Task: estimate the r2SCAN result for TaO(AsO4) (Pnma).
Answer: calculated band gap 3.69 eV

Task: estimate the r²SCAN+rVV10 with HSE06 band edges result for the cubic Au(111)/cubic SrS(100) contact, coincidence cell 2 (remark: this method failed a lab check: a barrier's change between two metals on one substrate).
Answer: electron barrier 1.65 eV and hole barrier 1.77 eV

Q: What does r²SCAN+rVV10 give for Pnma GeS(100) on Pnma Mg2SiO4(100)?
A: The work of separation is 0.500 J/m², the shortest distance across is 2.30 Å and the interface dipole is 0.451 eV.

Task: estimate the HSE06 result for Ba2GaGeN (P21/m, No. 11).
Answer: calculated band gap 0.38 eV

Task: estimate the r2SCAN result for BaIrH5 (Pna21, No. 33).
Answer: electron density of states mass 2.4 m_e, effective density of conduction states at 300 K 9.1e+19 per cm³, distance to the next conduction band 0.01 eV, hole mass 5.3 m_e, hole density of states mass 6.6 m_e and effective density of valence states at 300 K 4.2e+20 per cm³

Q: What does PBEsol give for Ga2In3N5 (R3m, No. 160) (remark: without LO-TO splitting)?
A: The highest zone-center phonon frequency is 682 cm-1.

Q: What does r2SCAN give for Cu2S (P21, No. 4)?
A: The states at the Fermi level per eV per atom of its element (Cu 3d) is 0.011 and the states at the Fermi level per eV per atom of its element (S 3p) is 0.015.

Q: What does r2SCAN give for Ca2MgAu4Si3 (P-4m2, No. 115)?
A: The absorption of a small sphere in water (400 to 700 nm) is 21 μm²/μm³ and the absorption of a small sphere in water (700 to 1350 nm) is 7.5 μm²/μm³.

Q: What does HSE06+D3 give for LaFClI (R3m, No. 160) ((0001)-plane biaxial strain: -0.75%)?
A: The calculated smallest direct gap is 4.160 eV, the energy relative to the unstrained cell is 1.383 meV/atom and the mean in-plane stress, positive in tension is -0.956 GPa.

Q: What does r2SCAN give for Ca2HfPt4Ge3 (P-4m2, No. 115)?
A: The unscreened plasma energy of free electrons is 3.20 eV, the least unscreened plasma energy over polarisations is 3.03 eV, the lowest plasmon is 15.22 eV, the sunlight absorbed by an opaque piece is 49 %, the daylight through a 10 nm film is 31 % and the width of hyperbolic range is 0.00 eV.

Task: estimate the r2SCAN result for Sr6PtZn2 (P21/c).
Answer: nearest neighbours (Sr–Pt) 2.95 Å and nearest neighbours (Sr–Zn) 3.29 Å

Q: What does r²SCAN+rVV10 give for Al2O3-GeO2 glass (molar ratio 56.2:43.8) (remark: a learned potential made the glass)?
A: The density is 3.647 g/cm³, the Young's modulus is 128.567 GPa, the mean coordination of the cations is 4.575, the mean bond length is 1.809 Å and the formation energy is -2.735 eV/atom.